Computed values

We ran r2SCAN+U on orthorhombic M-type LaFe$_{12}$O$_{19}$ and found that its nearest neighbours (Fe–O) is 1.87 Å and its nearest neighbours (La–O) is 2.59 Å.

When Sb$_2$Al$_3$P$_5$ (space group I$\bar{4}$m2) (at 3 GPa) is calculated with HSE, the volume is 22 Å³/atom.